First-principles data

Q: What does r2SCAN give for LaMg2Ga2 (I4/mmm)?
A: The quadrupole coupling size (Mg) is 3.94 MHz, the highest NQR line (Mg) is 1.18 MHz, the field gradient Vzz (Ga) is 1.19 ×10²¹ V/m², the field gradient's asymmetry (Ga) is 0.00, the quadrupole coupling size (Ga) is 4.91 MHz and the highest NQR line (Ga) is 2.46 MHz.

Q: What does r2SCAN give for ErNiGa2 (Cmcm)?
A: The quadrupole coupling size (Ga) is 25.7 MHz and the highest NQR line (Ga) is 12.9 MHz.